Calculated properties

1. POF (P21), +2.4% uniaxial strain parallel to [001]: HSE06+BSE lowest direct exciton binding energy 1.661 eV, lowest dipole-allowed exciton energy 4.037 eV, index of refraction n at a wavelength of 589 nm accounting for electron-hole attraction 1.795
2. sodium zinc phosphide NaZnP (P4/nmm), mobile electrons: r2SCAN + SOC maximum PF/τ at 600 K with a Seebeck coefficient of at least 100 μV/K in magnitude 14 ×10¹⁰ W/(m K² s), maximum PF/τ at 900 K with a Seebeck coefficient of at least 100 μV/K in magnitude 23 ×10¹⁰ W/(m K² s)
3. YCu5/In2AsP (001) interface: DFT-r2SCAN interface energy -0.12 J/m^2
4. Rh3Cu6InSn2 intermetallic (C2/m): HISS mean density of states in a window of roughly ±0.4 eV centred on EF 0.317 states/eV per atom, mixing energy relative to RhCu2In and RhCu2Sn in the P4/mmm structure -5.018 meV per atom
5. potassium bismuth fluoride K2BiF7 (P21/c): DFT-r2SCAN self-trapping energy EST for electrons 1.10 eV, energy of the self-trapped electron level below the conduction band edge 2.48 eV, small electron polaron binding energy on a metal or metalloid site 1.10 eV
6. C4H10N4O2 (P-1), at a pressure of 1 GPa: r2SCAN+rVV10 (remark: doubtful: the cells may differ in a second way, such as a distortion that only some of them made, so their differences needn't come from the stated change) direction-averaged hole mass mh (harmonic mean) 5.316 m0
7. cesium tin fluoride Cs2SnF6 (P-3m1): DFT-r2SCAN number of 2p electrons per fluorine atom in filled states 5.7, centre of gravity of the occupied F 2p states with respect to the top of the valence band -0.82 eV
8. KYGeS3 (Pnma): r2SCAN+rVV10 calculated band-gap energy 2.09 eV